When LiMgSbO<sub>4</sub> (P4<sub>1</sub>22) is calculated with r2SCAN+rVV10, the net magnetic moment is 0.00 μB/formula unit.